Simulation summary

r2SCAN predicts that orthorhombic Mn4FePt5 [#47] has a unit cell volume of 145.9 Å³ and a number of atoms in the cell of 10.